Simulation summary

## KLaO6Ti2 (#38)
DFT (PBEsol) results
unit-cell volume: 236.3 Å³
number of formula units Z: 2

## tetragonal zirconium oxysulfide (#129)
r2SCAN+D4 results
unit-cell volume (Z = 2): 82.08 Å³

## CrTiV2 (#123)
r2SCAN meta-GGA results
unit-cell volume: 56.92 Å³
number of atoms in the cell: 4

## InO5RuSr (#55)
r2SCAN meta-GGA results
unit-cell volume: 439.0 Å³
number of atoms in the cell: 32

## F10NaTi3 (#43)
r2SCAN+U results
unit-cell volume: 1611 Å³
number of atoms in the cell: 112

## Sc2FeC2 (C2/m)
SevenNet-l3i5 (machine-learned potential) results
unit-cell volume (Z = 4): 265.3 Å³

## Al4AuCuZr6 (#139)
r2SCAN+rVV10 results
unit-cell volume: 448.9 Å³
number of formula units Z: 2

## caesium hafnium iodide (#225)
DFT (PBEsol) results
unit-cell volume: 1529 Å³
number of atoms in the cell: 36
volume per atom: 42.46 Å³

## Al3Hf2NiPt2Ti (#38)
r2SCAN meta-GGA results
unit-cell volume (Z = 2): 292.5 Å³

## B2SbAs (P-4m2)
r2SCAN meta-GGA results
unit-cell volume (Z = 3): 190.6 Å³

## As4Cs4HfTi (#23)
r2SCAN+rVV10 results
unit-cell volume: 755.4 Å³
number of atoms in the cell: 20

## RhSbSe5Zr (#12)
r2SCAN+rVV10 results
unit-cell volume (Z = 4): 767.0 Å³

## CrN2Ti (#123)
MACE-MPA-0 (machine-learned potential) results
unit-cell volume (4 atoms): 35.28 Å³
volume per atom: 8.819 Å³

## Sc4S (R-3m)
r2SCAN+D3(BJ) results
unit-cell volume (hexagonal axes, Z = 3): 335.4 Å³
volume per atom: 22.36 Å³

## LiThRh2 (P4/mmm)
r2SCAN meta-GGA results
unit-cell volume: 69.20 Å³
number of atoms in the cell: 4

## BiSb3 (#166)
SevenNet-l3i5 (machine-learned potential) results
unit-cell volume (hexagonal axes, Z = 6): 802.2 Å³

## C2Ge2Si3Sn (#8)
PET-OMAD-S (machine-learned potential) results
unit-cell volume: 252.7 Å³
number of formula units Z: 2

## Cu3Ta2 (#139)
EAM (force field) results
unit-cell volume: 137.4 Å³
number of atoms in the cell: 10

## Sr15CaSc32O64 (Fmm2)
r2SCAN meta-GGA results
unit-cell volume: 5613 Å³
number of atoms in the cell: 448

## Mn2STe (#156)
optB88-vdW results
unit-cell volume: 79.03 Å³
number of atoms in the cell: 4

## Co3NiSi4 (#146)
PET-OMat-S (machine-learned potential) results
unit-cell volume (hexagonal axes, 24 atoms): 262.9 Å³
volume per atom: 10.96 Å³

## As4Ru (#2)
DFT (PBEsol) results
unit-cell volume: 280.7 Å³
number of formula units Z: 3
volume per atom: 18.72 Å³

## CoCl3 (C2/m)
rVV10 results
unit-cell volume (16 atoms): 326.5 Å³

## Al8TaTi (#10)
CHGNet 0.3.0 (machine-learned potential) results
unit-cell volume: 166.1 Å³
number of formula units Z: 1
volume per atom: 16.61 Å³